Compound	Symmetry	Theory	Result
MgCdSTe	P3m1, #156	DFT-PBEsol	unit-cell volume 113.5 Å³; number of formula units Z 1; volume per atom 28.38 Å³
GaSc3P4	Pm, #6	DFT-PBEsol	unit-cell volume 172.2 Å³; number of formula units Z 1
ZnPb3BaF10	Cm, #8	DFT-r2SCAN	cell volume V 475.5 Å³; number of formula units Z 2; volume per atom 15.85 Å³
AlTa2C	R-3m, #166	DFT-r2SCAN	unit cell volume (hexagonal axes, Z = 6) 359.5 Å³; volume per atom 14.98 Å³
ZnTi2N	P6_3/mmc, #194	DFT-r2SCAN	unit cell volume (Z = 2) 104.0 Å³
Pd5YMgAsP	P4mm, #99	DFT-PBEsol	volume of the unit cell (Z = 1) 144.2 Å³
Mn3GeO8	Cmmm, #65	DFT-HSE06	unit-cell volume (Z = 2) 219.6 Å³
SnZrBa2O6	P4/mmm, #123	MACE-MPA-0+D3(BJ) (machine-learned potential)	cell volume V (Z = 1) 147.7 Å³; volume per atom 14.77 Å³
AuCsI4	P2_1/c, #14	r2SCAN+rVV10	unit cell volume 512.6 Å³; number of atoms in the cell 12
SnZrK2Te5	P-1, #2	r2SCAN+rVV10	unit-cell volume (18 atoms) 633.4 Å³
GaB3N2As2	Imm2, #44	r2SCAN+D3(BJ)	cell volume 248.1 Å³; number of atoms in the cell 16; volume per atom 15.51 Å³
Al2MnCl8	C2/c, #15	r2SCAN+U+rVV10	volume of the conventional unit cell 1121 Å³; number of formula units Z 4
PtHf3S4Te4	P2/m, #10	rVV10	unit cell volume 323.7 Å³; number of atoms in the cell 12
Ir2ScLu2	R-3, #148	DFT-r2SCAN	volume of the conventional unit cell (hexagonal axes, Z = 9) 945.0 Å³
KRbGeTeSe2	C2/m, #12	r2SCAN+rVV10	volume of the unit cell (24 atoms) 839.5 Å³; volume per atom 34.98 Å³
CoPt3Ni2Si3	Imm2	MACE-MPA-0 (machine-learned potential)	cell volume V (18 atoms) 244.2 Å³